Simulation summary

HSE06+D3(BJ) gives C2H4N2O2 (space group P21/c, No. 14) a theoretical energy band gap of 4.8 eV.
HSE06 gives PtCo3Pd (space group Imm2, No. 44) (at the lattice parameters of FeCo3Pd) a theoretical energy band gap of 0.0 eV.